r2SCAN meta-GGA run on Ni2Rh (space group Immm, No. 71) finished: nickel 3d occupation number per atom = 8.7, DOS-weighted average of E − E_F over occupied Ni 3d states = -2.25 eV, rhodium 4d occupation number per atom = 8.3, DOS-weighted average of E − E_F over occupied Rh 4d states = -3.16 eV
r2SCAN+rVV10 run on C13H13AgN2O2S (space group P-1, No. 2) finished: silver 4d occupation number per atom = 9.8, occupied Ag 4d band centre relative to the VBM = -2.80 eV, carbon 2p occupation number per atom = 2.9, occupied C 2p band centre relative to the VBM = -5.32 eV, oxygen 2p occupation number per atom = 4.8, occupied O 2p band centre relative to the VBM = -3.90 eV
r2SCAN+rVV10 run on I2O11S2 (space group Pna2_1, No. 33) finished: sulfur 3p occupation number per atom = 1.3, occupied S 3p band centre relative to the VBM = -6.18 eV, iodine 5p occupation number per atom = 2.2, occupied I 5p band centre relative to the VBM = -5.09 eV, oxygen 2p occupation number per atom = 4.8, occupied O 2p band centre relative to the VBM = -2.58 eV
r2SCAN+U run on KFeMo2O8 (space group P-3m1) finished: oxygen 2p occupation number per atom = 4.8, occupied O 2p band centre relative to the VBM = -1.86 eV